Calculations on orthorhombic lanthanum gallium telluride (La₂GaTe) (Cmcm) with BEEF-vdW yield a unit-cell volume (16 atoms) of 509.8 Å³ and a volume per atom of 31.86 Å³.
Calculations on triclinic MnCo₅Pt₄ intermetallic (P1̄) with r2SCAN yield a unit-cell volume of 263.0 Å³ and a number of atoms in the cell of 20.
With PBEsol, we obtain for rhombohedral dibarium nitride (Ba₂N) (R3̄m) a unit-cell volume (hexagonal axes, 9 atoms) of 302.7 Å³.
Calculations on monoclinic potassium hydrogen fluoride (KHF₂) (C2) with r2SCAN yield a unit-cell volume (Z = 10) of 534.8 Å³ and a volume per atom of 13.37 Å³.
With r2SCAN+rVV10, we obtain for rhombohedral YInGe₂Te₆ (R3) a unit-cell volume (hexagonal axes, Z = 3) of 984.9 Å³.
Calculations on trigonal magnesium cerium cobalt phosphide (MgCeCo₂P₂) (P3̄m1) with LDA yield a unit-cell volume of 85.30 Å³ and a number of atoms in the cell of 6.
With LDA, we obtain for orthorhombic magnesium telluride (MgTe) (Cmc2₁) a unit-cell volume of 258.4 Å³ and a number of formula units Z of 4.
With MEAM (force field), we obtain for MnFe4 (C2/m) a unit-cell volume (10 atoms) of 118.3 Å³.
With r2SCAN, we obtain for BiPO4 (P21/m) a unit-cell volume of 163.0 Å³, a number of formula units Z of 2 and a volume per atom of 13.58 Å³.
Calculations on orthorhombic thallous iodide with LDA yield a unit-cell volume (8 atoms) of 276.9 Å³.
With r2SCAN, we obtain for tetragonal lithium tantalum gold hydride (LiTa₃Au₂H₄) (P4/mmm) a unit-cell volume of 109.7 Å³ and a number of atoms in the cell of 10.
With r2SCAN+rVV10, we obtain for tetragonal potassium cadmium antimonide (KCdSb) (P4/nmm) a unit-cell volume (6 atoms) of 188.3 Å³ and a volume per atom of 31.38 Å³.